Computed values

r2SCAN run on ScBiGeTe₄ (Pnma, orthorhombic) finished: cell volume (28 atoms) = 943.6 Å³
r2SCAN+rVV10 run on CrGa2Te4 (P-3m1) finished: cell volume = 206.5 Å³, number of formula units Z = 1
WC run on Ca4ZnSe5 (I-4m2) finished: cell volume = 627.4 Å³, number of formula units Z = 2, volume per atom = 31.37 Å³
LDA run on hexagonal diamond Si (P63/mmc) finished: cell volume = 78.41 Å³, number of atoms in the cell = 4
LDA run on GaCuO₂ (P3m1, trigonal) finished: cell volume = 45.81 Å³, number of atoms in the cell = 4
GFN1-xTB (tight binding) run on Ge₃Si₅ (P3m1, trigonal) finished: cell volume = 182.4 Å³, number of formula units Z = 1
HSE06 run on TaIrSn (F-43m) finished: cell volume = 235.4 Å³, number of atoms in the cell = 12
HSE06 run on Cu₂SrS₂ (P3̄m1, trigonal) finished: cell volume (5 atoms) = 94.55 Å³, volume per atom = 18.91 Å³
SevenNet-0 (machine-learned potential) run on Ga₂Ni₂Si (C2/m, monoclinic) finished: cell volume (Z = 2) = 134.0 Å³
r2SCAN+rVV10 run on Sc₃₁As₁₀S₃₀ (P1, triclinic) finished: cell volume = 1465 Å³, number of atoms in the cell = 71
PBE+U run on NaMnW2O8 (P2/c) finished: cell volume = 298.6 Å³, number of atoms in the cell = 24, volume per atom = 12.44 Å³
r2SCAN+U+rVV10 run on CdCl2-type NiI₂ finished: cell volume (hexagonal axes, Z = 3) = 268.7 Å³